Calculated properties

1. CsGaTe₂ in Ama2: HLE17 electron effective mass 1.14 mₑ
2. Cs2SnO12H6 in P-3: r²SCAN+rVV10 electron effective mass 2.10 mₑ
3. Na₃SrB₅O₁₀ in P-1: r2SCAN meta-GGA electron effective mass 0.57 mₑ
4. GeSi₅ in C222, +3% biaxial (001) strain at constant perpendicular cell length: HSE06 hybrid DFT electron effective mass 0.26 mₑ
5. PON₃H₆ in P2₁/c: r²SCAN+rVV10 electron effective mass 0.52 mₑ
6. C₆H₅AgN₂O₂S in P2₁2₁2₁: r²SCAN+rVV10 electron effective mass 6.50 mₑ
7. CaLi2SiTe4 in I-42m: DFT (PBEsol) electron effective mass 0.30 mₑ
8. Rb₄Ca₃Br₁₀ in I4/mmm: r²SCAN+rVV10 electron effective mass 0.39 mₑ